First-principles data

Y4InN2S in P-6m2
functional: r²SCAN
N 2p orbital occupancy per atom: 4.1
normalized first moment of the occupied N 2p projected density of states about EF: -3.70 eV
S 3p orbital occupancy per atom: 4.7
normalized first moment of the occupied S 3p projected density of states about EF: -4.62 eV

MgZn(SO4)2 in P21/c
functional: r²SCAN
Zn 3d orbital occupancy per atom: 10
centre of gravity of the occupied Zn 3d states with respect to the top of the valence band: -4.08 eV
S 3p orbital occupancy per atom: 1.2
centre of gravity of the occupied S 3p states with respect to the top of the valence band: -6.25 eV
O 2p orbital occupancy per atom: 5.0
centre of gravity of the occupied O 2p states with respect to the top of the valence band: -3.01 eV

Ta3WMo in C2/m
functional: r²SCAN
Ta 5d orbital occupancy per atom: 4.0
normalized first moment of the occupied Ta 5d projected density of states about EF: -2.03 eV
W 5d orbital occupancy per atom: 5.0
normalized first moment of the occupied W 5d projected density of states about EF: -2.07 eV
Mo 4d orbital occupancy per atom: 5.4
normalized first moment of the occupied Mo 4d projected density of states about EF: -1.97 eV

RbKCrO4 in P21/m
functional: r²SCAN
Rb 4p orbital occupancy per atom: 6.0
centre of gravity of the occupied Rb 4p states with respect to the top of the valence band: -8.43 eV
K 3p orbital occupancy per atom: 6.0
centre of gravity of the occupied K 3p states with respect to the top of the valence band: -11.15 eV
Cr 3d orbital occupancy per atom: 3.9
centre of gravity of the occupied Cr 3d states with respect to the top of the valence band: -3.22 eV

V3Br8 in R-3m
functional: r²SCAN+U+rVV10
V 3d orbital occupancy per atom: 3.6
normalized first moment of the occupied V 3d projected density of states about EF: -2.14 eV
Br 4p orbital occupancy per atom: 5.4
normalized first moment of the occupied Br 4p projected density of states about EF: -3.30 eV

Ba6O5F in C2/m
functional: r²SCAN
Ba 5p orbital occupancy per atom: 5.8
normalized first moment of the occupied Ba 5p projected density of states about EF: -14.12 eV
O 2p orbital occupancy per atom: 5.3
normalized first moment of the occupied O 2p projected density of states about EF: -3.96 eV
F 2p orbital occupancy per atom: 5.7
normalized first moment of the occupied F 2p projected density of states about EF: -7.69 eV

Y2Zn2Ga3 in Cmcm
functional: r²SCAN
Ga 4p orbital occupancy per atom: 2.8
normalized first moment of the occupied Ga 4p projected density of states about EF: -2.62 eV

CuInS2 in Pnma
functional: r²SCAN
Cu 3d orbital occupancy per atom: 9.7
centre of gravity of the occupied Cu 3d states with respect to the top of the valence band: -1.67 eV
In 5s orbital occupancy per atom: 1.0
centre of gravity of the occupied In 5s states with respect to the top of the valence band: -6.15 eV
In 5p orbital occupancy per atom: 1.5
S 3p orbital occupancy per atom: 4.8

Zr4InSn in P4/mcc
functional: r²SCAN
Sn 5s orbital occupancy per atom: 1.3
normalized first moment of the occupied Sn 5s projected density of states about EF: -7.90 eV
Sn 5p orbital occupancy per atom: 3.0
normalized first moment of the occupied Sn 5p projected density of states about EF: -2.76 eV

Ag3Au4Sn2 in P-1
functional: r²SCAN
Sn 5p orbital occupancy per atom: 3.0
normalized first moment of the occupied Sn 5p projected density of states about EF: -3.96 eV

CrRh7 in Fm-3m
functional: r²SCAN
Cr 3d orbital occupancy per atom: 4.8
normalized first moment of the occupied Cr 3d projected density of states about EF: -2.40 eV
Rh 4d orbital occupancy per atom: 8.2
normalized first moment of the occupied Rh 4d projected density of states about EF: -3.11 eV

BaLa2CrO5 in Immm
functional: r²SCAN+U
Cr 3d orbital occupancy per atom: 4.4
centre of gravity of the occupied Cr 3d states with respect to the top of the valence band: -2.27 eV
O 2p orbital occupancy per atom: 4.9
centre of gravity of the occupied O 2p states with respect to the top of the valence band: -4.45 eV

Au3InSn in P21/m
functional: r²SCAN
Au 5d orbital occupancy per atom: 9.7
normalized first moment of the occupied Au 5d projected density of states about EF: -4.66 eV
In 5s orbital occupancy per atom: 1.4
normalized first moment of the occupied In 5s projected density of states about EF: -5.36 eV
In 5p orbital occupancy per atom: 2.1
normalized first moment of the occupied In 5p projected density of states about EF: -3.77 eV

Rb2HgPdF6 in Fm-3m
functional: r²SCAN
F 2p orbital occupancy per atom: 5.7
centre of gravity of the occupied F 2p states with respect to the top of the valence band: -4.14 eV

Ba4Au3 in C2/m
functional: r²SCAN
Ba 5p orbital occupancy per atom: 6.0
normalized first moment of the occupied Ba 5p projected density of states about EF: -14.47 eV
Au 5d orbital occupancy per atom: 9.9
normalized first moment of the occupied Au 5d projected density of states about EF: -4.77 eV

Rb2S2 in Immm
functional: r²SCAN+rVV10
Rb 4p orbital occupancy per atom: 6.0
centre of gravity of the occupied Rb 4p states with respect to the top of the valence band: -10.93 eV
S 3p orbital occupancy per atom: 4.9
centre of gravity of the occupied S 3p states with respect to the top of the valence band: -2.09 eV